| Compound | Symmetry | Functional | Result |
|---|---|---|---|
| BaCu6Si2 | Cmcm, orthorhombic | DFT (r2SCAN) | unit-cell volume 580.3 Å³; number of formula units Z 4; volume per atom 16.12 Å³ |
| Y27MgB53 | P-6m2 | DFT (r2SCAN) | volume of the unit cell 999.5 Å³; number of atoms in the cell 81; volume per atom 12.34 Å³ |